First-principles data

crystal; space group; system; method; tensile surface stress τ averaged over in-plane directions [N/m]
NaPb2IO6; P21/c; (001) surface, ending in Pb over O; DFT (r2SCAN); 0.8